{"formula": "SnGeSi2O8", "sg": "Pmmm", "xc": "MACE-MPA-0 (machine-learned potential)", "cell volume (12 atoms) [Å³]": 115.0}
{"formula": "rock-salt SnTe", "xc": "PET-OMAD-S (machine-learned potential)", "unit cell volume [Å³]": 247.8, "number of formula units Z": 4}
{"formula": "SrNi(CN)2", "sg": "I4_1/amd", "xc": "DFT-r2SCAN", "conventional cell volume [Å³]": 380.4, "number of formula units Z": 4}
{"formula": "MoWAl4", "sg": "Cmmm", "xc": "DFT-PBEsol", "volume of the unit cell [Å³]": 181.3, "number of formula units Z": 2}
{"formula": "lanthanum neodymium oxide (La3NdO6)", "sg": "R-3", "xc": "DFT-HSE06", "cell volume (hexagonal axes, Z = 6) [Å³]": 1084}
{"formula": "rubidium niobium vanadium hydride (Rb2NbVH6)", "sg": "P-3m1", "xc": "r2SCAN+rVV10", "volume of the conventional unit cell [Å³]": 167.1, "number of formula units Z": 1}
{"formula": "indium sulfide (In2S)", "sg": "R-3m", "xc": "DFT-PBEsol", "conventional cell volume (hexagonal axes) [Å³]": 434.7, "number of atoms in the cell": 18}
{"formula": "MgSc2InN", "sg": "P4/mmm", "xc": "DFT-r2SCAN", "cell volume V (Z = 1) [Å³]": 86.12}
{"formula": "cesium nickel fluoride (Cs6Ni5F16)", "sg": "Cmce", "xc": "r2SCAN+U", "unit cell volume (108 atoms) [Å³]": 1929}
{"formula": "francium iron fluoride (FrFeF6)", "sg": "R-3", "xc": "DFT-PBEsol", "volume of the unit cell (hexagonal axes) [Å³]": 425.6, "number of formula units Z": 3}
{"formula": "Ti3SiC4", "sg": "P-43m", "xc": "SevenNet-l3i5 (machine-learned potential)", "unit cell volume (Z = 1) [Å³]": 101.2, "volume per atom [Å³]": 12.65}
{"formula": "indium gallium selenide (InGaSe2)", "sg": "R3m", "xc": "DFT-PBEsol", "cell volume (hexagonal axes, 12 atoms) [Å³]": 267.2}